DFT results

HSE06, on the structure from r2SCAN+U, of the electrons alone, at long wavelengths run on Mn2PtO6 (space group Pbcn, #60) finished: refractive index n (HSE06) = 2.940, optical birefringence from the HSE06 hybrid functional = 0.176